DFT results

- orthorhombic YMnNiGe<sub>2</sub> (yttrium manganese nickel germanide) [F222]: DFT (PBEsol) density ρ 7.144 g/cc, mean distance to the closest neighbouring atom 2.519 Å, average distance between Mn and its 4 nearest neighbours 2.379 Å, average distance between Ni and its 4 nearest neighbours 2.379 Å
- orthorhombic Cd<sub>2</sub>HgZnS<sub>4</sub> (cadmium mercury zinc sulfide) [Pmm2]: r²SCAN+SOC average volume per atom 23.8 Å^3/atom
- Si<sub>2</sub>N<sub>2</sub>O(010) (Cmc2<sub>1</sub>)/SiO<sub>2</sub>(101) (P4<sub>1</sub>2<sub>1</sub>2) stack: r²SCAN+rVV10 with HSE06 band edges valence band step from the substrate to the film 1.66 eV, conduction band step from the substrate to the film 0.756 eV
- Ca2Ni4As3P [P-4m2]: DFT (r2SCAN) real part of the dielectric function at 633 nm -5.3, ε″(633 nm) 9.7
- tetragonal Cu-Ag compound Cu<sub>3</sub>Ag [I4/mmm], at the lattice parameters of Cu<sub>3</sub>In: mBEEF (remark: doubtful) average Fermi velocity 11.21 10⁵ m/s
- NbMo2Si6 [C222], +2% biaxial strain in the (001) plane: rMS-RPBEl density of states within about 0.2 eV of the Fermi energy 0.273 states/eV per atom
- Na3AlAs2 [Ibam]: DFT (r2SCAN) electron Fröhlich coupling constant 0.936, polaron binding energy for electrons 20 meV, electron effective mass including polaronic renormalisation 0.21 m_e, average energy of the polar longitudinal-optic modes 21 meV
- Ag2Ga2Se3S [C2], holes: HSE06 + spin-orbit coupling thermopower at 900 K for a doping level of 1e+18 cm⁻³ 700 μV/K, thermopower at 900 K for a doping level of 1e+19 cm⁻³ 502 μV/K, thermopower at 900 K for a doping level of 1e+20 cm⁻³ 312 μV/K, thermopower at 900 K for a doping level of 1e+21 cm⁻³ 151 μV/K
- chalcopyrite InGaP2 [I-42d], O on P's site: hybrid DFT (HSE06) (remark: further charges may be stable) (+/-) transition level above the valence band 1.20 eV, (+/-) transition level below the conduction band 0.77 eV
- rhombohedral CdGa<sub>4</sub>P<sub>4</sub>S [R3m], V<sub>P</sub> center, crystallographic site 3a located at 0, 0, 0.05: r²SCAN with HSE06 band edges (remark: further charges may be stable) zero-phonon transition energy for electron capture by the q = +1 defect 1.20 eV, reorganization energy for electron capture by the q = +1 defect 0.39 eV, average phonon energy ⟨ħω⟩ for electron trapping at a defect of charge +1 20 meV, HR factor S, lower limit (e⁻ capture, charge state +1) 19.9, classical electron capture barrier for charge state +1 0.41 eV, peak photon energy emitted if electron capture by the +1 charge state is radiative 0.80 eV
- SrSn2 [Fd-3m]: DFT (r2SCAN) bare conduction-electron plasma energy E<sub>p</sub> 4.90 eV, position of the lowest plasmon resonance 12.08 eV, quasi-static Q<sub>LSPR</sub> (−ε<sub>1</sub>/ε<sub>2</sub>) at 633 nm 1.9, solar absorptance α<sub>s</sub> (opaque) 21 %, T<sub>lum</sub> (film thickness 10 nm) 44 %, average imaginary part of the interband relative permittivity (800–2500 nm) 30
- Cu2Fe3V(PO4)6 [P1]: r²SCAN+U electric field gradient V<sub>zz</sub> at V -4.19 ×10²¹ V/m², vanadium electric field gradient (EFG) asymmetry parameter 0.64, unsigned quadrupole coupling constant (QCC) of V 5.27 MHz, highest NQR transition frequency for V 1.08 MHz
- triclinic C<sub>16</sub>H<sub>20</sub>FNO<sub>2</sub> [P1]: r²SCAN+rVV10 shifted to the HSE06 gap photon energy hν at the 1 per micron onset of direct absorption 5.41 eV, calculated excess of the optical onset over the energy gap 0.05 eV, photon energy hν at the 10 per micron onset of direct absorption 5.95 eV, direct optical absorption coefficient α at λ = 589 nm 0.00 per μm, ideal PCE at 0.5 μm absorber thickness (direct transitions only) 0.0 %
- orthorhombic BaAgP<sub>3</sub>O<sub>9</sub> [P2<sub>1</sub>2<sub>1</sub>2<sub>1</sub>]: DFT (r2SCAN) K/μ 2.26, v<sub>l</sub> 4.04 km/s, shear sound velocity 2.13 km/s, average speed of sound 2.38 km/s, T<sub>D</sub> 291 K, minimum lattice thermal conductivity 0.78 W m⁻¹ K⁻¹
- orthorhombic Zr<sub>3</sub>Pt<sub>2</sub>NiGe<sub>3</sub> (zirconium platinum nickel germanide) [Imm2]: r²SCAN+rVV10 electron effective mass m* 0.94 m_e
- a-Ge–As–Te (35 at.% Ge, 33 at.% As and 32 at.% Te): r²SCAN+rVV10 (remark: a learned potential made the glass; this method failed its lab check; its conductivities tend to be low) AF thermal conductivity at 600 K 0.169 W m⁻¹ K⁻¹